{"compound": "MgV4O8F4", "space_group": "P1", "method": "r2SCAN+U", "distance to the next valence band of its spin [eV]": 0.13}
{"compound": "RbNiRuBr6", "space_group": "P312", "method": "r2SCAN+U+rVV10", "distance to the next valence band of its spin [eV]": 0.01}
{"compound": "MnIn6Cl8", "space_group": "R-3", "method": "r2SCAN+U+rVV10", "distance to the next valence band of its spin [eV]": 0.00}
{"compound": "Nd2Br5", "space_group": "P21/m", "method": "r2SCAN+rVV10", "distance to the next valence band of its spin [eV]": 0.00}
{"compound": "Na4Fe2O5", "space_group": "P2_1/c", "method": "r2SCAN+U", "distance to the next valence band of its spin [eV]": 0.00}
{"compound": "CuMn5(PO4)4", "space_group": "P2_1", "method": "r2SCAN+U", "distance to the next valence band of its spin [eV]": 0.04}
{"compound": "SrMnHfN3", "space_group": "P2_1/m", "method": "DFT-r2SCAN", "distance to the next valence band of its spin [eV]": 0.41}
{"compound": "Li5WBr8", "space_group": "Cmmm", "method": "r2SCAN+U", "distance to the next valence band of its spin [eV]": 0.03}
{"compound": "Li2CePuF8", "space_group": "I-4", "method": "r2SCAN+U", "distance to the next valence band of its spin [eV]": 0.13}
{"compound": "BaMg2MnTe4", "space_group": "Cmcm", "method": "r2SCAN+rVV10", "distance to the next valence band of its spin [eV]": 0.10}
{"compound": "FrAuNpTe3", "space_group": "Cmcm", "method": "r2SCAN+rVV10", "distance to the next valence band of its spin [eV]": 0.03}
{"compound": "Na3Mg2MoO6", "space_group": "C2/m", "method": "r2SCAN+U", "distance to the next valence band of its spin [eV]": 1.58}
{"compound": "Li4VTe3O12", "space_group": "P2", "method": "DFT-r2SCAN", "distance to the next valence band of its spin [eV]": 0.42}
{"compound": "Na2CuHgBr6", "space_group": "P1", "method": "r2SCAN+rVV10", "distance to the next valence band of its spin [eV]": 0.18}
{"compound": "SrMnS2", "space_group": "P2_1/c", "method": "DFT-r2SCAN", "distance to the next valence band of its spin [eV]": 0.00}
{"compound": "Ca4Mn2O7", "space_group": "Cmce", "method": "r2SCAN+U", "distance to the next valence band of its spin [eV]": 0.52}